DFT results

DFT-r2SCAN gives AgCu2Al4 in Cmmm, No. 65 a unit cell volume (14 atoms) of 212.3 Å³. DFT-PBEsol predicts that Hf2ZrWN4 in Pmm2, No. 25 has a unit cell volume of 88.30 Å³ and a number of atoms in the cell of 8. DFT-r2SCAN gives V2GaSn in I4/mmm a unit cell volume of 134.2 Å³ and a number of atoms in the cell of 8. DFT-r2SCAN predicts that Na4Cu2OTe2 in I4/mmm, No. 139 has a unit cell volume (Z = 2) of 618.3 Å³.